Simulation summary

Crystal & Symmetry & Theory & Result \\
\hline
NaCaScF6 & P42nm & r²SCAN & ⟨q_Bader⟩(Na) 0.91 e; ⟨q_Bader⟩(Ca) 1.69 e; ⟨q_Bader⟩(Sc) 2.26 e; ⟨q_Bader⟩(F) -0.81 e \\
Mg2SrSb2 & P-3m1, #164 & r2SCAN and r2SCAN+rVV10 & highest infrared-active longitudinal optical mode frequency 265 cm-1 \\
Nb10Co2Pt3 & Pnnm & r²SCAN & density 11.01 g/cm^3; cohesive energy (E_coh) 6.40 eV/atom; density of states at the Fermi level 0.82 per eV per atom \\
Ti2P & P-62m, #189 & r²SCAN & closest Ti–P contact distance 2.42 angstrom \\